tetragonal AgAuF₄ (I4/mcm)
functional: r2SCAN
total spin moment: 0.00 μB per formula unit

TiVO4 (Pmm2)
functional: r²SCAN+rVV10
remark: the magnetic order is undecided
total spin moment: 1.00 μB per formula unit

triclinic Co₄F₁₅ (P1)
functional: r²SCAN+U
total spin moment: 5.00 μB per formula unit

cubic Zr₄Tc₃Pt (Im-3m)
functional: r2SCAN
total spin moment: 0.00 μB per formula unit

cubic NaCaP (F-43m)
functional: r²SCAN+rVV10
total spin moment: 0.00 μB per formula unit

tetragonal KW₂O₆ (P4/mmm)
functional: PBEsol
total spin moment: 0.00 μB per formula unit

orthorhombic EuLaZnIn (Imm2)
functional: PBEsol
remark: another spin order may be lower
total spin moment: 7.29 μB per formula unit

hexagonal Ca₃AlN₃ (P6₃/m)
functional: r2SCAN
total spin moment: 0.00 μB per formula unit